Calculated properties

| Crystal | Symmetry | Method | Result | measured |
|---|---|---|---|---|
| LaMgNi₂Zn₂ | P-3m1 | r²SCAN | energy above hull 48 meV/atom; cohesive energy 3.26 eV/atom; states at Fermi level 0.41 per eV per atom; unenhanced Sommerfeld coefficient 5.82 mJ/(mol K²); density 6.46 g/cm³ | - |
| Ba₃Bi₂MnO₉ | P-3m1 | r²SCAN+U | energy above hull 41 meV/atom; states at Fermi level 0.07 per eV per atom; unenhanced Sommerfeld coefficient 2.6 mJ/(mol K²); density 7.67 g/cm³; formation energy with spin-orbit coupling -2.130 eV/atom | - |
| NaCuCo₂F₈ | Cmmm | r²SCAN+U | energy above hull 30 meV/atom; states at Fermi level 0.53 per eV per atom; unenhanced Sommerfeld coefficient 15.1 mJ/(mol K²); density 4.22 g/cm³ | - |
| CoRuIr₄ | Cmc2₁ | r²SCAN | energy above hull 56 meV/atom; cohesive energy 6.56 eV/atom; states at Fermi level 0.86 per eV per atom; unenhanced Sommerfeld coefficient 12.12 mJ/(mol K²); density 18.89 g/cm³; formation energy with spin-orbit coupling 0.015 eV/atom | - |
| LuNiH₄ | Cmcm | r²SCAN | energy above hull 0.0 meV/atom; cohesive energy 3.55 eV/atom; states at Fermi level 0.13 per eV per atom; unenhanced Sommerfeld coefficient 1.86 mJ/(mol K²); density 8.59 g/cm³ | - |
| CaPdBi₂ | P4/nmm | r²SCAN+rVV10 | energy above hull 23 meV/atom; cohesive energy 3.55 eV/atom; states at Fermi level 0.43 per eV per atom; unenhanced Sommerfeld coefficient 4.04 mJ/(mol K²); density 9.11 g/cm³; formation energy with spin-orbit coupling -0.593 eV/atom | - |
| Ti₅S₈ | Pm | r²SCAN+rVV10 | energy above hull 41 meV/atom; cohesive energy 5.38 eV/atom; states at Fermi level 0.46 per eV per atom; unenhanced Sommerfeld coefficient 14.3 mJ/(mol K²); density 3.51 g/cm³ | - |
| Ti₆ZnAl₅ | Cmmm | r²SCAN | energy above hull 3 meV/atom; cohesive energy 4.37 eV/atom; states at Fermi level 0.46 per eV per atom; unenhanced Sommerfeld coefficient 13.1 mJ/(mol K²); density 4.21 g/cm³ | - |
| SrIrAlSi₂ | I-4m2 | r²SCAN | energy above hull 76 meV/atom; cohesive energy 5.00 eV/atom; states at Fermi level 0.28 per eV per atom; unenhanced Sommerfeld coefficient 3.30 mJ/(mol K²); density 6.70 g/cm³; formation energy with spin-orbit coupling -0.622 eV/atom | - |
| La₆RhSe₅ | C2/m | r²SCAN+rVV10 | energy above hull 16 meV/atom; cohesive energy 5.73 eV/atom; states at Fermi level 0.65 per eV per atom; unenhanced Sommerfeld coefficient 18.5 mJ/(mol K²); density 6.57 g/cm³ | - |
| Ca₆Zn₂Sn | Immm | r²SCAN | energy above hull 26 meV/atom; cohesive energy 2.42 eV/atom; states at Fermi level 0.51 per eV per atom; unenhanced Sommerfeld coefficient 10.71 mJ/(mol K²); density 2.94 g/cm³; formation energy with spin-orbit coupling -0.344 eV/atom | - |
| Y₄Ni₂InSn₄ | C2/m | r²SCAN | energy above hull 13 meV/atom; cohesive energy 4.45 eV/atom; states at Fermi level 0.39 per eV per atom; unenhanced Sommerfeld coefficient 10.0 mJ/(mol K²); density 6.93 g/cm³; formation energy with spin-orbit coupling -0.706 eV/atom | - |
| Sc2AsO | R-3m | r²SCAN | energy above hull 291 meV/atom; cohesive energy 5.57 eV/atom; states at Fermi level 0.44 per eV per atom; unenhanced Sommerfeld coefficient 4.12 mJ/(mol K²); density 4.87 g/cm³ | - |
| Tl₃MnHf₂Se₆ | C2/m | r²SCAN+rVV10 | energy above hull 28 meV/atom; cohesive energy 4.37 eV/atom; states at Fermi level 0.31 per eV per atom; unenhanced Sommerfeld coefficient 8.6 mJ/(mol K²); density 8.08 g/cm³; formation energy with spin-orbit coupling -1.000 eV/atom | - |
| Rb₇Au₄H | C2/m | r²SCAN | energy above hull 34 meV/atom; cohesive energy 2.01 eV/atom; states at Fermi level 0.51 per eV per atom; unenhanced Sommerfeld coefficient 14.5 mJ/(mol K²); density 4.87 g/cm³; formation energy with spin-orbit coupling -0.204 eV/atom | - |
| Ca₂Ni₃IrGe₄ | P-4m2 | r²SCAN | energy above hull 13 meV/atom; cohesive energy 4.67 eV/atom; states at Fermi level 0.38 per eV per atom; unenhanced Sommerfeld coefficient 9.0 mJ/(mol K²); density 7.50 g/cm³; formation energy with spin-orbit coupling -0.585 eV/atom | - |
| La3Ag2N | Cmmm | r²SCAN | energy above hull 18 meV/atom; cohesive energy 4.39 eV/atom; states at Fermi level 0.61 per eV per atom; unenhanced Sommerfeld coefficient 8.70 mJ/(mol K²); density 7.33 g/cm³ | - |
| ordered LaGe₁.₅Si₀.₅ | Pmm2 | r²SCAN | energy above hull 64 meV/atom; cohesive energy 4.72 eV/atom; states at Fermi level 0.54 per eV per atom; unenhanced Sommerfeld coefficient 3.81 mJ/(mol K²); density 6.14 g/cm³ | - |
| CuMg₄O₅ | I4/mmm | r²SCAN | energy above hull 38 meV/atom; cohesive energy 4.99 eV/atom; states at Fermi level 0.09 per eV per atom; unenhanced Sommerfeld coefficient 2.1 mJ/(mol K²); density 4.30 g/cm³ | - |
| Ti₃WMn₂ | P4/mmm | r²SCAN | energy above hull 54 meV/atom; cohesive energy 4.79 eV/atom; states at Fermi level 1.06 per eV per atom; unenhanced Sommerfeld coefficient 15.06 mJ/(mol K²); density 7.83 g/cm³; formation energy with spin-orbit coupling -0.041 eV/atom | - |
| MgPt3Ga3 | R-3 | r²SCAN | energy above hull 25 meV/atom; cohesive energy 4.61 eV/atom; states at Fermi level 0.26 per eV per atom; unenhanced Sommerfeld coefficient 4.20 mJ/(mol K²); density 11.93 g/cm³; formation energy with spin-orbit coupling -0.689 eV/atom | - |
| LaRu2Al10 | Cmcm | r²SCAN | energy above hull 0.0 meV/atom; cohesive energy 4.59 eV/atom; states at Fermi level 0.23 per eV per atom; unenhanced Sommerfeld coefficient 7.0 mJ/(mol K²); density 4.72 g/cm³ | - |
| Y₂HfCu₄Ge₄ | Immm | r²SCAN | energy above hull 34 meV/atom; cohesive energy 4.74 eV/atom; states at Fermi level 0.25 per eV per atom; unenhanced Sommerfeld coefficient 6.6 mJ/(mol K²); density 8.13 g/cm³; formation energy with spin-orbit coupling -0.585 eV/atom | - |
| monoclinic CeS₂ | - | r²SCAN | energy above hull 8 meV/atom; cohesive energy 5.35 eV/atom; states at Fermi level 0.03 per eV per atom; unenhanced Sommerfeld coefficient 0.21 mJ/(mol K²); density 5.02 g/cm³ | CeS2 (phase not stated): cohesive energy = 385.25 kcal/mol, or 5.5687 eV per atom, density = 5.02 g/cm³ |
| Lu₅Ge₃O | I4/mcm | r²SCAN | energy above hull 33 meV/atom; cohesive energy 5.43 eV/atom; states at Fermi level 0.42 per eV per atom; unenhanced Sommerfeld coefficient 9.00 mJ/(mol K²); density 9.77 g/cm³ | - |
| MgBi₂ | P4/nmm | r²SCAN+rVV10 | energy above hull 144 meV/atom; cohesive energy 2.33 eV/atom; states at Fermi level 0.28 per eV per atom; unenhanced Sommerfeld coefficient 1.95 mJ/(mol K²); density 8.00 g/cm³; formation energy with spin-orbit coupling -0.013 eV/atom | - |
| YNi4As | Cmmm | r²SCAN | energy above hull 110 meV/atom; cohesive energy 4.76 eV/atom; states at Fermi level 0.69 per eV per atom; unenhanced Sommerfeld coefficient 9.66 mJ/(mol K²); density 8.05 g/cm³ | - |
| Ag3AuZn3 | Cmmm | r²SCAN | energy above hull 72 meV/atom; cohesive energy 2.38 eV/atom; states at Fermi level 0.26 per eV per atom; unenhanced Sommerfeld coefficient 4.34 mJ/(mol K²); density 10.12 g/cm³; formation energy with spin-orbit coupling -0.040 eV/atom | - |
| Sc₂PtP | Amm2 | r²SCAN | energy above hull 85 meV/atom; cohesive energy 5.70 eV/atom; states at Fermi level 0.35 per eV per atom; unenhanced Sommerfeld coefficient 3.32 mJ/(mol K²); density 7.25 g/cm³; formation energy with spin-orbit coupling -1.410 eV/atom | - |
| Sr4Ir2In3 | C2/m | r²SCAN | energy above hull 82 meV/atom; cohesive energy 3.60 eV/atom; states at Fermi level 0.57 per eV per atom; unenhanced Sommerfeld coefficient 12.15 mJ/(mol K²); density 6.71 g/cm³; formation energy with spin-orbit coupling -0.412 eV/atom | - |
| Sr₂Pt₂Au | C2/c | r²SCAN | energy above hull 36 meV/atom; cohesive energy 4.54 eV/atom; states at Fermi level 0.27 per eV per atom; unenhanced Sommerfeld coefficient 3.20 mJ/(mol K²); density 10.68 g/cm³; formation energy with spin-orbit coupling -0.828 eV/atom | - |
| Ag13Ga5 | Pm | r²SCAN | energy above hull 2 meV/atom; cohesive energy 2.87 eV/atom; states at Fermi level 0.23 per eV per atom; unenhanced Sommerfeld coefficient 9.9 mJ/(mol K²); density 9.59 g/cm³ | - |